Compound & Symmetry & Method & Remark & Result \\
\hline
MnFe$_{7}$ & Im$\bar{3}$m & DFT (r2SCAN) & - & cell volume V (16 atoms) 193.9 Å³ \\
Mg2Zn2SnHg3Te8 & C2 & PET-OMAD-S (machine-learned potential) & - & unit cell volume 1077 Å³; number of formula units Z 2 \\
AgCmTe$_{2}$ & P$\bar{4}$2$_{1}$m & r2SCAN+rVV10 & - & unit cell volume (8 atoms) 242.9 Å³ \\
SrNiCu$_{2}$ & R3m & AM05 & - & cell volume (hexagonal axes, 12 atoms) 222.8 Å³; volume per atom 18.56 Å³ \\
Sr$_{2}$SnNbO$_{6}$ & P4/mmm & optB88-vdW & - & unit cell volume (Z = 1) 140.2 Å³ \\
Cd4As2I3 & Pa-3 & DFT (r2SCAN) & - & unit-cell volume 2269 Å³; number of formula units Z 8 \\
LaAuSi & P63mc & DFT (PBEsol) & - & unit-cell volume (6 atoms) 135.5 Å³ \\
YAgSi & P6$_{3}$/mmc & hybrid DFT (HSE06) & - & unit cell volume (6 atoms) 124.3 Å³; volume per atom 20.72 Å³ \\
NiRhGe$_{2}$ & Pmn2$_{1}$ & DFT (r2SCAN) & - & cell volume V 114.8 Å³; number of atoms in the cell 8; volume per atom 14.35 Å³ \\
Re$_{3}$N & P$\bar{6}$m2 & HISS & - & cell volume V (Z = 1) 47.67 Å³; volume per atom 11.92 Å³ \\
CoCu & P-6m2 & DFT (PBE) & - & cell volume 22.95 Å³; number of formula units Z 1; volume per atom 11.47 Å³ \\
B2NP & R-3m & PET-OMAD-S (machine-learned potential) & - & unit cell volume (hexagonal axes, Z = 3) 91.38 Å³ \\
Na10TaGaP6 & P21 & DFT (r2SCAN) & - & unit cell volume 780.5 Å³; number of atoms in the cell 36 \\
Fe$_{3}$Ni$_{5}$ & Amm2 & EAM (force field) & - & unit cell volume 179.7 Å³; number of atoms in the cell 16 \\
Ag$_{2}$MgSe$_{2}$ & P$\bar{3}$m1 & DFT (r2SCAN) & - & cell volume 105.5 Å³; number of atoms in the cell 5 \\
CeNiAlSi$_{3}$ & Cmcm & hybrid DFT (HSE06) & doubtful: it relaxed to a cell whose proportions differ from the given one's by over 8% & conventional cell volume (24 atoms) 390.0 Å³ \\
Ni$_{2}$CuIn & I4/mmm & DFT-LDA & - & unit cell volume (8 atoms) 98.93 Å³ \\
Ge$_{2}$N$_{2}$O & Cmc2$_{1}$ & DFT (PBEsol) & - & cell volume 279.4 Å³; number of atoms in the cell 20 \\
LaCu$_{7}$O$_{12}$ & Im$\bar{3}$ & r2SCAN+U & - & unit-cell volume 390.8 Å³; number of formula units Z 2 \\
Ta$_{3}$Zn & Pm$\bar{3}$n & hybrid DFT (HSE06) & - & cell volume V (Z = 2) 137.0 Å³ \\
Sr2IrRuFe2Si4 & C222 & DFT (PBEsol) & - & volume of the unit cell 338.6 Å³; number of formula units Z 2; volume per atom 16.93 Å³ \\
Ru2Si3 & Pbcn & vdW-DF2 & - & unit cell volume (40 atoms) 600.4 Å³ \\
W2Mn3Si & P63/mmc & DFT (PBEsol) & - & cell volume 148.5 Å³; number of atoms in the cell 12; volume per atom 12.37 Å³ \\
Li$_{2}$HfPtSb$_{2}$ & P$\bar{4}$m2 & r2SCAN+rVV10 & - & unit cell volume 124.2 Å³; number of formula units Z 1 \\
MgMn$_{4}$ZnSe$_{6}$ & Amm2 & DFT (r2SCAN) & - & cell volume (24 atoms) 575.8 Å³ \\
ThNi$_{2}$ & Fd$\bar{3}$m & DFT (r2SCAN) & - & cell volume (Z = 8) 385.1 Å³ \\
S$_{4}$O$_{11}$ & P2$_{1}$ & DFT (r2SCAN) & - & cell volume 459.3 Å³; number of formula units Z 2 \\
Ni$_{9}$O$_{8}$F$_{2}$ & C2/m & r2SCAN+U & - & unit cell volume (38 atoms) 366.7 Å³ \\
NaInS2 & R-3m & r2SCAN+rVV10 & - & unit cell volume (hexagonal axes, 12 atoms) 247.9 Å³ \\
WRuCu$_{2}$Al$_{6}$ & Amm2 & DFT (PBEsol) & - & cell volume V 279.2 Å³; number of atoms in the cell 20 \\
Ba$_{7}$LaCu$_{4}$(CO$_{4}$)(AsO$_{4}$)$_{7}$ & Pm & r2SCAN+U & - & cell volume V (Z = 1) 867.4 Å³ \\
Zn$_{4}$SSe$_{3}$ & P3m1 & PET-MAD-S 1.6 (machine-learned potential) & - & unit cell volume (8 atoms) 175.7 Å³ \\